Au$_2$AgGa [P2$_1$/c, No. 14] by r²SCAN -> Au 5d electron count per atom (filled states) 9.7, centroid of the occupied Au 5d PDOS (E$_F$ = 0) -4.79 eV, Ag 4d electron count per atom (filled states) 9.8, centroid of the occupied Ag 4d PDOS (E$_F$ = 0) -4.76 eV, Ga 4s electron count per atom (filled states) 1.4, centroid of the occupied Ga 4s PDOS (E$_F$ = 0) -6.32 eV
Zr$_5$Si$_4$ [P6$_3$/mcm, No. 193] by r²SCAN -> Zr 4d electron count per atom (filled states) 3.2, centroid of the occupied Zr 4d PDOS (E$_F$ = 0) -1.98 eV, Si 3p electron count per atom (filled states) 2.9, centroid of the occupied Si 3p PDOS (E$_F$ = 0) -2.68 eV